Calculated properties

Pb5STe4 in C2/m; r2SCAN; mean atomic volume 33 Å³/atom
LaBe13 in Fm-3c; r2SCAN; ε′(633 nm) 3.0; ε_2 at 633 nm 17
La3YSc3Se8 in R-3m; r2SCAN+rVV10; PDOS(E_F) of lanthanum 5d orbitals per eV per atom of La 0.65; PDOS(E_F) of lanthanum 4f orbitals per eV per atom of La 0.17; PDOS(E_F) of yttrium 4d orbitals per eV per atom of Y 0.69; PDOS(E_F) of scandium 3d orbitals per eV per atom of Sc 0.81; PDOS(E_F) of selenium 4p orbitals per eV per atom of Se 0.058
rhombohedral lanthanum oxyfluoride, O_F defect; r2SCAN with HSE06 band edges (remark: further charges may be stable); free-to-bound emission linewidth at room temperature (electron capture in charge state 0) 0.67 eV
Hf2SnGeO8 in Cmmm; SG4 (remark: without LO-TO splitting); ω_max(Γ) 781 cm^-1
Ti3Cu4Sn4 in I-42m, (100) surface plane; r2SCAN; WF 4.3 eV
ScHf3S6 in C2/m; r2SCAN; Bader volume averaged over Sc sites 10.1 Å3; Bader volume averaged over Hf sites 12.7 Å3; Bader volume averaged over S sites 25.3 Å3
Y3Sn4 in Cmcm; r2SCAN; ε_2^inter(3 eV) 16; ε_2^inter(5 eV) 8.6
InCrTeO6 in P-31c; r2SCAN+U and HSE06; largest ω_LO among the polar modes 749 cm^-1
Er2O2(CN2) in P-3m1, hole carriers; HSE06; thermopower S with 1e+18 carriers/cm³ at 900 K 821 uV/K; thermopower S with 1e+19 carriers/cm³ at 900 K 623 uV/K; thermopower S with 1e+20 carriers/cm³ at 900 K 424 uV/K; thermopower S with 1e+21 carriers/cm³ at 900 K 228 uV/K
molybdenum diselenide (0001) covered by YRh2 (111); r2SCAN+rVV10 (remark: this method failed a lab check: work of separation); work of separation (WoS) 1.50 J m⁻²
Sc5Co4Pd in P4/mmm; r2SCAN; mean atomic volume 16 Å³/atom
BeGeP2 in I-42d; r2SCAN; total magnetic moment per atom 0.0 μB/atom
LiDyTe2 in P-3m1; r2SCAN+rVV10; Bader volume averaged over Li sites 4.1 Å3; Bader volume averaged over Dy sites 17.5 Å3; Bader volume averaged over Te sites 45.4 Å3
MgHg2Zn5S8 in P3m1, Sb_Zn defect (site 4 of 5), 1 in 15; TM (remark: doubtful: it includes the strain energy of another functional's geometry); substitution energy 2.9 eV
Mn3Ga in Pm-3m; PBEsol; mean atomic volume 11 Å³/atom